NdCrB4 [No. 65]
functional: r²SCAN
K_0: 191 GPa

Sc3PtZn2 [No. 164]
functional: r²SCAN
K_0: 103 GPa

InIBr2 [No. 8]
functional: MACE-MPA-0+D3(BJ) (machine-learned potential)
K_0: 10 GPa

rock-salt LaS [No. 225]
functional: HSE06
K_0: 88 GPa
experiment: bulk modulus = 83 GPa (fcc)

KYP4O12 [P21]
functional: r²SCAN
K_0: 56 GPa

Pd3Al5 [No. 47]
functional: MACE-MPA-0 (machine-learned potential)
K_0: 132 GPa

CaBiO(PO4) [No. 2]
functional: r²SCAN
K_0: 56 GPa

spinel CdAl2Se4
functional: r²SCAN
K_0: 71 GPa
experiment: CdAl2Se4 (defect chalcopyrite, I-4): bulk modulus = 52.1 GPa (second-order Birch-Murnaghan fit, high-pressure X-ray diffraction)

HfZrO4 [No. 4]
functional: r²SCAN
K_0: 214 GPa

CaIr2Si [No. 141]
functional: r²SCAN
K_0: 158 GPa

Ti5WRe4 [No. 123], at 4 GPa
functional: GGA-PBEsol
K_0: 252 GPa

Fe3Zn2 [No. 2]
functional: r²SCAN
K_0: 138 GPa

ZnNiWO6 [No. 102]
functional: r2SCAN+U
K_0: 213 GPa

Nb6WIr [Amm2]
functional: r²SCAN
K_0: 219 GPa

Sc6Ta3C6S2Br [No. 164]
functional: r²SCAN
K_0: 166 GPa

Hf4NiZn3 [No. 123]
functional: r²SCAN
K_0: 130 GPa